{"formula": "ZnCu2SiS4", "sg": "Pc, No. 7", "case": "point defect P_Si, at the defect's most favorable μ limit", "xc": "r2SCAN with HSE06 band edges", "ΔEf(q = +1) with the Fermi energy at the VBM [eV]": -0.19, "ΔEf(q = 0) with the Fermi energy at the VBM [eV]": 1.47, "ΔEf(q = -1) with the Fermi energy at the VBM [eV]": 3.33, "ΔEf(q = -2) with the Fermi energy at the VBM [eV]": 6.24, "ΔEf(q = -3) with the Fermi energy at the VBM [eV]": 9.55}
{"formula": "RhKRb2Cl6", "sg": "P-3m1, No. 164", "case": "neutral point defect H_i, supercell size: 30 atoms", "xc": "PBEsol+DMFT", "largest persistent d-electron local moment in the paramagnet [μ_B]": 0.901, "largest instantaneous d-shell moment m_inst [μ_B]": 1.228}
{"formula": "NiWTi2", "sg": "Fm-3m, No. 225", "xc": "MACE-MPA-0 (machine-learned potential)", "enthalpy of formation [eV per atom]": -0.18}
{"formula": "MnNaAs2O7", "sg": "C2, No. 5", "xc": "r2SCAN+U shifted to the HSE06 gap", "refractive index extrapolated to infinite wavelength": 1.86, "optical permittivity ε_opt": 3.45, "real part of the complex refractive index at 589 nm": 1.92, "long-wavelength Δn": 0.027, "Δn(589 nm)": 0.042, "photon energy at which the direct absorption coefficient reaches 1 μm⁻¹ [eV]": 2.94}
{"formula": "Cu4Zn", "sg": "I4/m", "xc": "r2SCAN meta-GGA", "bulk modulus K [GPa]": 152}
{"formula": "cubic TiS2", "sg": "Fd-3m, No. 227", "xc": "the RPA on a reaction (on r2SCAN's orbitals, with some energies from r2SCAN)", "remark": "from its rivals", "RPA average voltage vs. Li down to 0.05 V [V]": 1.27}
{"formula": "beta-SnSe", "sg": "Cmcm, No. 63", "case": "ε_biax = +3% in the (001) plane, all other strains zero", "xc": "rVV10", "E_strained − E_unstrained [meV per atom]": 10.52, "mean in-plane stress σ∥ (positive = tensile) [GPa]": 1.819}
{"formula": "Ag5PO4Se", "sg": "P4/nmm, No. 129", "case": "electrons", "xc": "HSE06 + SOC", "highest power factor normalised by the relaxation time at 300 K [×10¹⁰ W/(m K² s)]": 2.2, "highest power factor normalised by the relaxation time at 600 K [×10¹⁰ W/(m K² s)]": 6.1, "highest power factor normalised by the relaxation time at 900 K [×10¹⁰ W/(m K² s)]": 11}
{"formula": "VRa2S4", "sg": "P2_1/m, No. 11", "xc": "r2SCAN+rVV10", "electron band mass [m_e]": 5.10}
{"formula": "PuMgBiO6", "sg": "P-31c, No. 163", "xc": "r2SCAN meta-GGA", "magnetization M [μ_B/atom]": 0.00}
{"formula": "TiIn2RbI6", "sg": "P1, No. 1", "xc": "r2SCAN+U+rVV10", "hole effective mass mh* at 17° to the [01−1] axis [m_e]": 0.68, "mh at 15° to [100] [m_e]": 1.6, "hole effective mass mh* at 17° to the [111] axis [m_e]": 4.6}
{"formula": "Sc2Mg3SiO8", "sg": "Cm, No. 8", "case": "point defect Bi_Mg (site 1 of 3), 1 of 6 replaced", "xc": "DFT (PBEsol)", "remark": "doubtful: this method may have relaxed the cell to another structure than the given one", "ΔE_sub [eV]": 6.01}
{"formula": "Hg2PBrCl", "sg": "C2/m", "case": "interstitial H", "xc": "HSE06 hybrid DFT", "ε(+/−) − Ev [eV]": 1.90, "Ec − ε(+/−) [eV]": 0.23}
{"formula": "Ga2InNaI4", "sg": "P2/m, No. 10", "xc": "r2SCAN+rVV10", "ΔE_hull [meV per atom]": 103, "E_coh [eV per atom]": 2.56, "crystal density [g/cm^3]": 4.54, "ΔHf (incl. SOC) [eV per atom]": -0.590}
{"formula": "GaZnZr4N2", "sg": "P-6m2, No. 187", "xc": "r2SCAN meta-GGA", "plasma frequency ωp [eV]": 2.86, "root mean square (RMS) electron velocity on the Fermi surface [×10⁵ m/s]": 3.74, "product of electrical resistivity ρ and carrier mean free path λ [×10⁻¹⁶ Ω m²]": 23.9, "plasma frequency along the direction where it is lowest [eV]": 2.42, "largest principal plasma frequency [eV]": 3.05, "ρ0λ along the best axis [×10⁻¹⁶ Ω m²]": 21.9}
{"formula": "Al3VHf2", "sg": "R-3m, No. 166", "xc": "r2SCAN meta-GGA", "cell volume per atom [Å³/atom]": 17.3}